Computed values

tetragonal HgAs₂ in I4₁22
functional: r2SCAN meta-GGA
unit-cell volume: 313.4 Å³
number of atoms in the cell: 12
volume per atom: 26.12 Å³

tetragonal CuMo in P4/mmm
functional: r2SCAN meta-GGA
unit-cell volume (Z = 1): 27.13 Å³

monoclinic Ni₃GdO₆ in C2/m
functional: r2SCAN+U
unit-cell volume (20 atoms): 231.8 Å³
volume per atom: 11.59 Å³

trigonal Ir₂NdK₃O₉ in P3̄m1
functional: r2SCAN meta-GGA
unit-cell volume (15 atoms): 207.0 Å³
volume per atom: 13.80 Å³

rhombohedral Al₇PAs₆ in R3m
functional: DFT (PBEsol)
unit-cell volume (hexagonal axes, Z = 3): 944.4 Å³
volume per atom: 22.49 Å³

8H-ZnS in P63mc
functional: LAK
unit-cell volume (16 atoms): 325.4 Å³

orthorhombic InAlScYN₄ in Pmm2
functional: r2SCAN meta-GGA
unit-cell volume: 96.10 Å³
number of atoms in the cell: 8
volume per atom: 12.01 Å³

Ba7Rh(BO3)6 in R-3
functional: r2SCAN meta-GGA
unit-cell volume (hexagonal axes, 96 atoms): 1408 Å³

cubic VSrO₃
functional: BLYP
unit-cell volume: 59.46 Å³
number of atoms in the cell: 5

NaClO3 in P213
functional: vdW-DF3-opt2
unit-cell volume (Z = 4): 279.0 Å³
volume per atom: 13.95 Å³

triclinic CaBe₂B₂O₆ in P1̄
functional: r2SCAN meta-GGA
unit-cell volume (Z = 1): 104.3 Å³

cubic AlIn₃As₄ in P4̄3m
functional: r2SCAN+rVV10
unit-cell volume: 213.2 Å³
number of atoms in the cell: 8